Calculated properties

- orthorhombic BaLaCuS₃ (Pnma): r²SCAN Raman shift of the strongest line 60 cm-1, strongest Raman peak area as % of total spectral area 15, absolute Raman scattering efficiency of the strongest line 310 ×10⁻⁹ per cm per sr, sum of the scattering efficiencies of all Raman lines 2100 ×10⁻⁹ per cm per sr, average electronic dielectric constant 6.64
- Heusler YAu₂In: r²SCAN Raman shift of the strongest line 65 cm-1
- Na5Ho4Si4O16F (I-4): r²SCAN Raman shift of the strongest line 861 cm-1, strongest Raman peak area as % of total spectral area 28, absolute Raman scattering efficiency of the strongest line 29 ×10⁻⁹ per cm per sr, sum of the scattering efficiencies of all Raman lines 100 ×10⁻⁹ per cm per sr, average electronic dielectric constant 2.96
- rhombohedral Cu₃TaTe₃S (R3m): r2SCAN+rVV10 and r2SCAN Raman shift of the strongest line 202 cm-1, strongest Raman peak area as % of total spectral area 45, absolute Raman scattering efficiency of the strongest line 5600 ×10⁻⁹ per cm per sr, sum of the scattering efficiencies of all Raman lines 12000 ×10⁻⁹ per cm per sr, average electronic dielectric constant 8.18
- tetragonal Ag₂ScGaSe₄ (I4̄): r2SCAN+rVV10 and r2SCAN Raman shift of the strongest line 169 cm-1, strongest Raman peak area as % of total spectral area 47, absolute Raman scattering efficiency of the strongest line 2900 ×10⁻⁹ per cm per sr, sum of the scattering efficiencies of all Raman lines 6300 ×10⁻⁹ per cm per sr, average electronic dielectric constant 6.95
- trigonal silver aluminum sulfide (P3m1): r²SCAN Raman shift of the strongest line 177 cm-1, strongest Raman peak area as % of total spectral area 53, absolute Raman scattering efficiency of the strongest line 400 ×10⁻⁹ per cm per sr, sum of the scattering efficiencies of all Raman lines 750 ×10⁻⁹ per cm per sr, average electronic dielectric constant 6.81
- LaSi3N5 (P212121): r²SCAN Raman shift of the strongest line 107 cm-1, strongest Raman peak area as % of total spectral area 15, absolute Raman scattering efficiency of the strongest line 48 ×10⁻⁹ per cm per sr, sum of the scattering efficiencies of all Raman lines 330 ×10⁻⁹ per cm per sr, average electronic dielectric constant 4.98
- NiAs-type titanium arsenide (P6₃/mmc): r²SCAN Raman shift of the strongest line 191 cm-1